crystal; space group; theory; result
BaPb3Te4; R-3m, #166; r²SCAN+rVV10, without spin-orbit coupling, averaged at 300 K, over all directions; mean hole mass 0.47 mₑ
Li3BiMg2O6; Fddd, #70; r²SCAN+rVV10, averaged at 300 K; mean hole mass 2.80 mₑ
CaSn(BO3)2; R-3; a calculation of effective masses (r²SCAN on HSE06's structure, without spin-orbit coupling); "mean hole mass 3.32 mₑ; hole mass in the lightest direction 2.50 mₑ; hole mass in the heaviest direction 9.56 mₑ; density-of-states mass of the holes 9.80 mₑ; holes' distance to the next band at their edge 0.32 eV; holes' least distance to the next band, among the states near their edge 0.03 eV"
CuFeSc2O5; P-6m2, #187; r²SCAN+U, without spin-orbit coupling, averaged at 300 K, over all directions; mean hole mass 3.87 mₑ